First-principles data

formula, space group, theory, result
rhombohedral In2Se3, R-3m, HSE06+D3, "cell volume V (hexagonal axes, 15 atoms) 361.9 Å³; volume per atom 24.13 Å³"
cubic RhIrGaAl, F-43m, r2SCAN meta-GGA, volume of the unit cell 215.8 Å³; number of formula units Z 4; volume per atom 13.49 Å³
scheelite-type CaMoO4, I41/a, r2SCAN meta-GGA, cell volume V (24 atoms) 312.4 Å³
CsCl-type CsBr, -, r2SCAN meta-GGA, cell volume V (2 atoms) 80.83 Å³; volume per atom 40.42 Å³